Calculated properties

| compound | functional | electron barrier from the first layer into the second [eV] | hole barrier from the first layer into the second [eV] | computed first layer's gap [eV] | computed second layer's gap [eV] |
|---|---|---|---|---|---|
| junction between Zn0.125Cd0.875Te and Cd0.4375Mg0.5625Se0.3125Te0.6875, strained to Zn0.25Cd0.75Te (001) | HSE06 + spin-orbit coupling | 0.142 | 0.516 | 1.30 | 1.96 |